DFT results

Crystal  Space group  Method  Total spin moment [μB per formula unit]
Bi<sub>6</sub>O<sub>8</sub>Se  P4/mmm, No. 123  r2SCAN+rVV10  0.00